{"compound": "nitrate of soda", "space_group": "R32, No. 155", "method": "DFT (LDA)", "cell volume (hexagonal axes) [Å³]": 175.3, "number of formula units Z": 3}